{"compound": "H4CoO2Cl2", "space_group": "Immm, orthorhombic", "method": "GGA-PBE", "remark": "doubtful: the cell's symmetry or starting geometry may have kept it from a lower structure", "unit cell volume [Å³]": 243.2, "number of formula units Z": 2}
{"compound": "elpasolite ScNaCs2Cl6", "method": "r2SCAN meta-GGA", "unit cell volume [Å³]": 1162, "number of formula units Z": 4, "volume per atom [Å³]": 29.05}